Simulation summary

Ni6SrSi4 (P-6m2) by r²SCAN -> principal EFG component Vzz at the Sr site -2.30 ×10²¹ V/m², quadrupole asymmetry parameter for strontium 0.00, absolute value of eQV_zz/h at the strontium nucleus 16.9 MHz, max. NQR freq. (Sr) 2.82 MHz